First-principles data

With DFT (r2SCAN), we obtain for Na4Ce3PmS8 in R-3m an energy above the ground-state hull of 0.0 meV atom⁻¹, a mass per unit volume of 3.84 g/cm³ and a net magnetic moment excluding Pm 4f moments of 3 μB per formula unit. With hybrid DFT (HSE06), we obtain for Li2CuF5 in C2/c a calculated direct band gap of 3.78 eV. Calculations on CsTeF5 in Pnma with DFT (r2SCAN) yield a cesium phonon band centre of 55 cm⁻¹, a tellurium phonon band centre of 185 cm⁻¹ and a fluorine phonon band centre of 271 cm⁻¹. Calculations on Cs4CmO4 in C2/m, No. 12 with r2SCAN+rVV10 shifted to the HSE06 gap yield a calculated absorption threshold measured from the band-gap energy of 0.09 eV, a threshold energy for direct absorption of 10 per micrometer of 3.01 eV, a linear absorption coefficient (direct transitions, 589 nm) of 0.71 per μm and an ideal solar cell efficiency for a 0.5 μm thick absorber with direct absorption only of 12.2 %. With DFT (r2SCAN), we obtain for Ag2B2SeS3 in C2, No. 5 a centre of gravity of the occupied S 3p states with respect to the top of the valence band of -3.98 eV. With r2SCAN and r2SCAN+rVV10, we obtain for Ba2MgBi2 in Cmc21, No. 36 (remark: signs depend on the cell's orientation) a linear electro-optic coefficient r23 of 1.61 pm/V, a linear electro-optic coefficient r33 of -1.50 pm/V, a linear electro-optic coefficient r42 of 1.03 pm/V, a linear electro-optic coefficient r13 of 1.03 pm/V and a linear electro-optic coefficient r51 of 0.53 pm/V. Calculations on La3Zn7Ga4 in C2/m, No. 12 with DFT (r2SCAN) yield a ρ × λ (worst axis) of 46.9 ×10⁻¹⁶ Ω m². With r2SCAN+rVV10, we obtain for BaAu2SnSe3S in P1, No. 1 a B/G ratio of 2.95, a compressional wave velocity of 2.64 km s⁻¹, a transverse sound velocity of 1.27 km s⁻¹, a vm of 1.43 km s⁻¹, a Debye temperature θD of 140 K and a minimum lattice thermal conductivity κ_min of 0.31 W m⁻¹ K⁻¹. With DFT (r2SCAN), we obtain for V2FeB2 in Immm, No. 71 a formation energy of -0.61 eV/atom. Calculations on Bi2CuSbO6 in P21/c, No. 14 with DFT (r2SCAN) yield an elastic constant C44 of 54.8 GPa, an elastic constant C55 of 53.5 GPa, an elastic constant C66 of 20.4 GPa, an elastic constant C15 of 3.1 GPa, an elastic constant C25 of 5.7 GPa and an elastic constant C35 of 36.9 GPa. Calculations on LiTlGe2Cl6 in C2/c, No. 15 with r2SCAN+rVV10 yield a 3p orbital population per Cl atom (occupied states) of 5.4 and a centre of gravity of the occupied Cl 3p states with respect to the top of the valence band of -2.52 eV. Calculations on Sc3TaN4 in Cmmm, No. 65 with DFT (r2SCAN) yield a visible transmittance T_vis at a film thickness of 10 nm of 85 %, a bandwidth of hyperbolic dispersion of 0.00 eV and a mean ε2 over 800–2500 nm (interband only, no Drude term) of 6.7.